Within r2SCAN, Mg2PdPt9 [P4/mmm] is found to have a density of states at the Fermi level of 0.82 per eV per atom.

Within r2SCAN, AgBa3Tl2 [Cmmm] is found to have a density of states at the Fermi level of 0.50 per eV per atom.

FeGe2Sc6 [P-62m] was studied in r2SCAN, where its density of states at the Fermi level equals 0.38 per eV per atom.

Within r2SCAN, Cu3GaNi [Cmcm] is found to have a density of states at the Fermi level of 0.36 per eV per atom.